Within r2SCAN+rVV10, GaAlSbSe [P-3m1, #164] (orbitals: Al Ga Sb Se) is found to have a single-layer E_vac − E_VBM (E_vac − EF for a metal) of 4.07 eV, a vacuum level offset ΔE_vac between the two sides of an isolated layer of 0.00 eV, a calculated Eg(monolayer) − Eg(bulk) of 0.00 eV, a net sheet magnetisation of a free-standing layer of 0 μB per nm² and an energy of exfoliation of 15.2 meV/Å^2.
Within rev-vdW-DF2, Ga2Se5 [C2/m, #12] is found to have a single-layer E_vac − E_VBM (E_vac − EF for a metal) of 5.55 eV, a net sheet magnetisation of a free-standing layer of 0 μB per nm², a calculated minimum vertical gap of the isolated monolayer minus its band gap of 0.14 eV and a calculated Eg(monolayer) − Eg(bulk) of 0.45 eV.